Computed values

According to r²SCAN, sodium copper zirconium sulfide (NaCuZrS3) (Cmcm) (remark: or more) has a hole effective mass in the heaviest direction of 50 m_e.
According to PBEsol, on the structure from r2SCAN+rVV10, cesium palladium fluoride (Cs2PdF4) (P42/mnm) has an optical dielectric constant ε∞ (PBEsol) of 2.42.
At the HSEsol level, potassium palladium sulfide (K2PdS2) (Immm) shows a mean atomic volume of 23.4 Å3/atom.
At the r²SCAN level, calcium iridium silicide (CaIr3Si2) (Imma) shows a D_calc of 11.59 g/cm³, a cohesive energy of 6.35 eV atom⁻¹ and a DOS at the Fermi level of 0.30 per eV per atom.
At the GGA-PBEsol level, cesium rubidium chloride (Cs2RbCl3) (P-3m1) shows a B0 of 19 GPa.
At the r²SCAN level, cesium zirconium fluoride (Cs2ZrF6) (P-3m1) shows an electronic part of the relative permittivity (εel) of 2.25, a wavenumber of the lowest optical phonon at the Γ point of 57 cm^-1 and a wavenumber of the highest vibrational mode at the Brillouin zone center with TO–LO splitting of 568 cm^-1.
At the VASP (PBEsol with hybrid band edges) level, 30% AlAs-alloyed GaAs:Zn (N_Zn = 10^18 cm⁻³, T_growth = 800 °C, anion share = 0.5) shows a log10 p (cm^-3) of 17.84, a compensating charge density (log10 of the value in cm⁻³) of 14.16, a solid solubility as log10(atoms/cm³) of 19.57 and a dopant supersaturation of -0.657 eV.
According to MACE-MPA-0 (machine-learned potential), ruthenium molybdenum nitride (RuMo3N4) (P-6m2) has a softest optical mode frequency at q = 0 (negative if unstable) of 38.87 cm^-1.
At the r2SCAN+U level, manganese vanadium oxide (MnV2O7) (P-1) shows a largest local moment of 2.52 μB, a magnetisation μ0M of 0.00 T and a ferromagnetic stabilization energy relative to the lowest competing magnetic order of -3 meV per magnetic atom.
At the GGA-PBEsol level, an ordered Mg0.5Zn0.5Se(11-20) slab (P3m1) (8.2 Å film) shows a valence band maximum below the vacuum level of 6.05 eV.
At the r²SCAN level, tantalum nickel hydride (Ta2NiH2) (I4cm) shows a D_calc of 13.94 g/cm³, an energy relative to the most stable decomposition products of -14 meV atom⁻¹, a cohesive energy of 5.30 eV atom⁻¹ and a DOS at the Fermi level of 0.43 per eV per atom.
At the r²SCAN level, Mg3Au (P63/mmc) shows a magnetization M of 0.00 Bohr magnetons per atom.
According to r²SCAN, La3B2N3 (P2/m) has a D_calc of 5.92 g/cm³ and a DOS at the Fermi level of 0.30 per eV per atom.
According to HSE, RbScO2 (P63/mmc) has a theoretical minimum direct energy gap of 5.55 eV, a D_calc of 4.61 g/cm³ and an energy relative to the most stable decomposition products of 15 meV atom⁻¹.
According to r2SCAN+rVV10, calcium zinc phosphide (CaZn2P2) (P-3m1) has a D_calc of 4.11 g/cm³ and a cohesive energy of 3.38 eV atom⁻¹.
At the HSE06@PBE level, zinc-blende GaP (F-43m) (-0.8% biaxial strain in the (001) plane) shows a theoretical bandgap energy of 2.16 eV. Experimentally, unstrained GaP (cubic, F-43m) has a band gap of 2.26 eV (300 K).